Computed values

| Compound | Symmetry | System | Theory | Remark | Result |
|---|---|---|---|---|---|
| C28H12F4N4O2S2 | P-1 | at 2 GPa | r²SCAN+D3(BJ) | doubtful: two programs disagree under rVV10 | average electron effective mass 1.41 m_0 |
| Pt2 Ta3 Ti3 | Pmm2, orthorhombic | - | DFT-r2SCAN | - | elastic constant C<sub>11</sub> 386 GPa; elastic constant C<sub>12</sub> 109 GPa; elastic constant C<sub>13</sub> 106 GPa; elastic constant C<sub>22</sub> 422 GPa; elastic constant C<sub>23</sub> 113 GPa; elastic constant C<sub>33</sub> 403 GPa |
| Cu2 Si1 Te3(011) | Imm2, orthorhombic | Te-terminated, with Si beneath | r²SCAN+rVV10 | - | WF 5.3 eV |
| Ag1 Al5 Te8 | P-42m, tetragonal | for T = 600 K | r²SCAN+rVV10 | - | median group velocity of heat-carrying phonons along the direction of highest thermal conductivity 1.1 km s⁻¹; median phonon lifetime (heat-carrying modes, κ<sub>max</sub> direction) 7.8 ps |
| P-3m1 Ge<sub>2</sub>Sb<sub>2</sub>Te<sub>5</sub>(0001) with a Fm-3m TiN(100) overlayer | - | - | r²SCAN+rVV10 | - | shortest nearest-neighbor distance across the interface 3.09 Å; interfacial dipole shift -1.23 eV |
| P2 S6 Ti1 | R3, rhombohedral | - | r²SCAN+rVV10 | - | effective mass of holes in the a–b plane 1.1 m_0; effective hole mass along the crystallographic c axis 7.6 m_0 |
| Cl15 Li31 Mn1 O8 Se1 | P4mm, tetragonal | - | PBE0 | the magnetic order is undecided | largest local moment 4.02 μ_B; μ<sub>0M</sub> 0.08 T |
| Nb2SiTe4 | P-1 | - | r²SCAN+rVV10 | - | m*<sub>e</sub> (∥ layers) 0.31 m_0; density-of-states mass of conduction electrons 0.79 m_0; effective density of states in the conduction band at 300 K 1.8e+19 per cm³; gap to the next-higher conduction band 0.45 eV; effective hole mass 0.90 m_0; effective mass of holes within the layers 0.76 m_0 |